DFT results

Crystal & Method & Remark & Result \\
\hline
TbAs(100) [Fm-3m] on top of NbIr(101) [P4/mmm] & r²SCAN+rVV10 & - & work of separation 2.27 J/m²; shortest distance across 2.49 Å; contact potential -0.34 eV \\
ZnS(110) [F-43m] on top of PbTe(100) [Fm-3m], fit 2 & r²SCAN+rVV10 & - & work of separation 0.297 J/m²; shortest distance across 2.74 Å; interface dipole 0.519 eV \\
TaN(100) [Fm-3m] on top of Ta4N5(001) [I4/m] & r²SCAN+rVV10 & - & work of separation 3.53 J/m²; shortest distance across 2.12 Å; contact potential 0.364 eV \\
Al(110) [Fm-3m] on top of Pb2O3(100) [P21/c] & r²SCAN+rVV10 & this method failed a lab check: work of separation & work of separation 2.19 J/m² \\